Computed values

At the MACE-MPA-0 (machine-learned potential) level, ordered Hg0.2Zn0.8S0.2Se0.8 (R3m, No. 160) (biaxial ε∥ = +0.5%, (10-10) plane) shows an elastic strain energy of 0.363 meV/atom and a mean in-plane normal stress in the tension-positive convention of 0.477 GPa.
At the MACE-MPA-0 (machine-learned potential) level, ordered W0.75Mo0.25Ge0.5Si1.5 (Pm, No. 6) (+1% uniaxial deformation along [010]) shows an elastic strain energy of 2.155 meV/atom and an axial stress under uniaxial loading (tensile positive) of 4.939 GPa.
According to rev-vdW-DF2, zirconium trisulfide (ZrS3) (P21/m, No. 11) (biaxial ε∥ = -3.6%, (001) plane) has an elastic strain energy of 26.11 meV/atom and a mean in-plane normal stress in the tension-positive convention of -5.929 GPa.
At the vdW-DF2 level, MgAg2SnSe4 (I-42m) (+1.5% biaxial strain in the (110) plane) shows an elastic strain energy of 2.506 meV/atom and a mean in-plane normal stress in the tension-positive convention of 0.898 GPa.